DFT results

Compound  Space group  Method  Result
CaGa4O7  Pmn21, no. 31  r²SCAN  conduction-band Fröhlich electron–phonon coupling constant 2.97; conduction-band polaron binding energy 125 meV; polaron mass for electrons 0.69 mₑ; average LO phonon energy 41 meV
Y2TeS2  Immm  r2SCAN+rVV10 and r2SCAN  conduction-band Fröhlich electron–phonon coupling constant 1.31; conduction-band polaron binding energy 43 meV; polaron mass for electrons 0.55 mₑ; Frohlich coupling strength for holes 1.32; hole polaron binding energy 44 meV; effective mass of the hole polaron 0.54 mₑ
Rb3VO(CO3)(O2)2  Cm, no. 8  r²SCAN  conduction-band Fröhlich electron–phonon coupling constant 15.0; Frohlich coupling strength for holes 24.3; average LO phonon energy 27 meV
SnP2Se6  R3  r2SCAN+rVV10 and r2SCAN  conduction-band Fröhlich electron–phonon coupling constant 0.489; conduction-band polaron binding energy 10 meV; polaron mass for electrons 0.27 mₑ; Frohlich coupling strength for holes 0.982; hole polaron binding energy 20 meV; effective mass of the hole polaron 1.1 mₑ
CuAu-ordered CuInS2  P-4m2  r²SCAN  conduction-band Fröhlich electron–phonon coupling constant 0.167; conduction-band polaron binding energy 5.6 meV; polaron mass for electrons 0.085 mₑ; Frohlich coupling strength for holes 0.510; hole polaron binding energy 17 meV; average LO phonon energy 33 meV
LuBi3O6  R-3, no. 148  r²SCAN  conduction-band Fröhlich electron–phonon coupling constant 3.19; conduction-band polaron binding energy 162 meV; polaron mass for electrons 2.6 mₑ; Frohlich coupling strength for holes 3.58; hole polaron binding energy 183 meV; effective mass of the hole polaron 3.7 mₑ
BaAl2O4  Ama2  r²SCAN  conduction-band Fröhlich electron–phonon coupling constant 3.13; conduction-band polaron binding energy 149 meV; polaron mass for electrons 0.90 mₑ; Frohlich coupling strength for holes 6.17; average LO phonon energy 46 meV